| crystal | symmetry | functional | photon energy at which the absorption coefficient reaches 1 μm⁻¹ [eV] |
|---|---|---|---|
| vacancy-ordered double perovskite Cs2SnBr6 | Fm-3m, cubic | r2SCAN+rVV10 with independent particles and r2SCAN+rVV10's gap, where absorption reaches 1 per μm | 2.09 |